Simulation summary

Q: What does r2SCAN give for TiIrCuZn [#119]?
A: The g(EF) is 0.43 per eV per atom.

Task: estimate the r2SCAN result for ordered Ta0.5Nb0.5Mo3 [#38].
Answer: g(EF) 0.41 per eV per atom